{"formula": "Sr2ScTaO6", "sg": "P4/mmm, #123", "xc": "DFT (r2SCAN)", "volume [Å³ per atom]": 13.4}
{"formula": "Fm-3m Ag(100) on Pmn21 Te2SO7(010)", "xc": "r²SCAN+rVV10", "remark": "this method failed a lab check: work of separation", "work of separation [J/m²]": 0.20}